Calculated properties

Formula & Space group & Case & Method & Remark & Result & expt. \\
\hline
Cs2LiAmBr6 & Fm-3m & - & r²SCAN+rVV10 & - & magnetic moment per atom 0.60 μB/atom & - \\
ordered Ni$_{5}$Se$_{0.5}$S$_{3.5}$ & P1 & - & HSE & - & DOS near E$_{F}$ (about ±0.4 eV) 0.346 states/eV per atom & - \\
Cu$_{3}$TiTe$_{3}$Se & R3m & - & r²SCAN+rVV10 & - & reflectance (λ = 450 nm) 32 %; reflectance (λ = 550 nm) 39 %; reflectance (λ = 633 nm) 35 %; reflectance (λ = 650 nm) 33 % & - \\
Ca$_{3}$PI$_{3}$ & I4$_{1}$32 & - & r²SCAN+rVV10 shifted to the HSE06 gap & - & photon energy at which the direct absorption coefficient reaches 10 μm⁻¹ 3.43 eV; α$_{direct}$ at λ = 589 nm 0.00 per μm; photovoltaic efficiency limit of a 0.5 μm film from direct optical transitions 3.8 % & - \\
V$_{2}$MoCr (110) & Fm$\bar{3}$m & thickness t = 12.6 Å & LDA & - & E$_{vac}$ − E$_{F}$ 4.92 eV & - \\
SrRhIrGa₂ (101) surface & I-4m2, #119 & terminated by Ga over Ir and, on the other side, terminated by Ga over Rh & r²SCAN & - & γ$_{avg}$ 1.47 J m-2; mean direction-averaged surface stress (tensile positive) 0.1 N/m & - \\
BaGeO$_{2}$(SO$_{4}$) & P$\bar{1}$ & - & r²SCAN & - & theoretical band gap E$_{g}$ 3.84 eV & - \\
C$_{16}$H$_{22}$N$_{8}$NiO$_{10}$ & P$\bar{1}$ & - & r²SCAN+rVV10 & - & magnetic moment per atom 0.04 μB/atom & - \\
LaCrAl4 & Pmma & - & r²SCAN & - & mean Bader effective charge Q$_{B}$ of La 1.20 e; mean Bader effective charge Q$_{B}$ of Cr -1.62 e; mean Bader effective charge Q$_{B}$ of Al 0.10 e & - \\
NaCu4P3 & R-3m & - & GGA-PBEsol & - & V/N 15.6 Å3/atom & - \\
EuMoO$_{4}$F (001) & P2$_{1}$/c & terminated by O over F (out of OF), O (out of OF) and Mo, from the bulk band edges & r²SCAN & - & E$_{vac}$ − E$_{CBM}$ 7.92 eV & - \\
C2/c Ta2O5(100) on P41212 SiO2(101) & - & - & r²SCAN+rVV10 with HSE06 band edges & - & valence band offset (Ta$_{2}$O$_{5}$ relative to SiO$_{2}$) 0.33 eV; conduction band offset (Ta$_{2}$O$_{5}$ relative to SiO$_{2}$) -2.54 eV & the interface of SiO2 with Ta2O5: conduction band offset = 3.1 eV (in size, film) \\
Sc$_{4}$Ru$_{5}$Ga & P4/mmm & - & r²SCAN & - & real permittivity ε′ at 633 nm 1.7; ε″(633 nm) 8.5 & - \\
CsNi$_{25}$Sn$_{5}$Te$_{10}$ & P4/m & - & r²SCAN+rVV10 & - & ρ 6.85 g/cm3; formation energy with respect to competing phases 24 meV per atom; E$_{coh}$ 4.27 eV atom⁻¹; DOS at the Fermi level 0.49 per eV per atom & - \\
Sr2CaWO6 & P21/c & F on O's site, site 4e at 0.27 0.73 0.45 & r²SCAN with HSE06 band edges & further charges may be stable & (+1/0) defect level above the top of the valence band 3.74 eV; donor ionization energy (+1/0) 0.89 eV & - \\
LaHf2Zn9 & R-3m & - & r²SCAN & - & second-order elastic constant C$_{11}$ 174 GPa; second-order elastic constant C$_{12}$ 62.9 GPa; second-order elastic constant C$_{13}$ 68.1 GPa; second-order elastic constant C$_{33}$ 162 GPa; second-order elastic constant C$_{44}$ 64.0 GPa; second-order elastic constant C$_{14}$ -2.3 GPa & - \\